Computed values

Compound & Space group & Case & Theory & Result \\
\hline
La3YSc4O12 & Pm & evaluated at temperature T = 600 K & r2SCAN & frequency at which the normalised accumulated lattice thermal conductivity reaches 50% 55 cm⁻¹; frequency at which the normalised accumulated lattice thermal conductivity reaches 90% 262 cm⁻¹ \\
WMo3Te4S4 & P-6m2 & at 300 K & r²SCAN+rVV10 & frequency at which the normalised accumulated lattice thermal conductivity reaches 50% 82 cm⁻¹; frequency at which the normalised accumulated lattice thermal conductivity reaches 90% 133 cm⁻¹ \\
ScP2S6 & R3 & evaluated at temperature T = 300 K & r²SCAN+rVV10 & frequency at which the normalised accumulated lattice thermal conductivity reaches 50% 41 cm⁻¹; frequency at which the normalised accumulated lattice thermal conductivity reaches 90% 84 cm⁻¹ \\
CaRuO4 & Pbcn & evaluated at temperature T = 300 K & r2SCAN & frequency at which the normalised accumulated lattice thermal conductivity reaches 50% 65 cm⁻¹; frequency at which the normalised accumulated lattice thermal conductivity reaches 90% 200 cm⁻¹ \\
sulvanite-type Cu3TaS4 & - & evaluated at temperature T = 300 K & r2SCAN & frequency at which the normalised accumulated lattice thermal conductivity reaches 50% 38 cm⁻¹; frequency at which the normalised accumulated lattice thermal conductivity reaches 90% 71 cm⁻¹ \\
CsAs3O8 & C2/c & at 300 K & r2SCAN & frequency at which the normalised accumulated lattice thermal conductivity reaches 50% 70 cm⁻¹; frequency at which the normalised accumulated lattice thermal conductivity reaches 90% 316 cm⁻¹ \\
Ba4Cu2O7 & P21/c & at 300 K & r2SCAN & frequency at which the normalised accumulated lattice thermal conductivity reaches 50% 43 cm⁻¹; frequency at which the normalised accumulated lattice thermal conductivity reaches 90% 104 cm⁻¹ \\
Sr2ZnP2 & Ibam & evaluated at temperature T = 300 K & r²SCAN+rVV10 & frequency at which the normalised accumulated lattice thermal conductivity reaches 50% 45 cm⁻¹; frequency at which the normalised accumulated lattice thermal conductivity reaches 90% 121 cm⁻¹ \\
fluorapatite (Ca5(PO4)3F) & - & evaluated at temperature T = 300 K & r2SCAN & frequency at which the normalised accumulated lattice thermal conductivity reaches 50% 72 cm⁻¹ \\
YAB (YAl3(BO3)4) & - & evaluated at temperature T = 300 K & r2SCAN & frequency at which the normalised accumulated lattice thermal conductivity reaches 50% 110 cm⁻¹; frequency at which the normalised accumulated lattice thermal conductivity reaches 90% 295 cm⁻¹ \\
Ba2CoGe2O7 & P-421m & evaluated at temperature T = 600 K & r²SCAN+U & frequency at which the normalised accumulated lattice thermal conductivity reaches 50% 38 cm⁻¹; frequency at which the normalised accumulated lattice thermal conductivity reaches 90% 314 cm⁻¹ \\
MnTaWO6 & P42nm & at 600 K & r²SCAN+U & frequency at which the normalised accumulated lattice thermal conductivity reaches 50% 62 cm⁻¹; frequency at which the normalised accumulated lattice thermal conductivity reaches 90% 233 cm⁻¹ \\
La6Sb4O12Se3 & Fd-3m & evaluated at temperature T = 300 K & r2SCAN & frequency at which the normalised accumulated lattice thermal conductivity reaches 50% 34 cm⁻¹; frequency at which the normalised accumulated lattice thermal conductivity reaches 90% 119 cm⁻¹ \\
Sr4MgFe2O6S2 & P-4m2 & evaluated at temperature T = 300 K & r2SCAN & frequency at which the normalised accumulated lattice thermal conductivity reaches 50% 69 cm⁻¹; frequency at which the normalised accumulated lattice thermal conductivity reaches 90% 284 cm⁻¹ \\
AgAlSe2 & P-4m2 & at 300 K & r²SCAN+rVV10 & frequency at which the normalised accumulated lattice thermal conductivity reaches 50% 69 cm⁻¹; frequency at which the normalised accumulated lattice thermal conductivity reaches 90% 156 cm⁻¹ \\
Co21Ge2B6 & Fm-3m & evaluated at temperature T = 300 K & r2SCAN & frequency at which the normalised accumulated lattice thermal conductivity reaches 50% 70 cm⁻¹; frequency at which the normalised accumulated lattice thermal conductivity reaches 90% 193 cm⁻¹ \\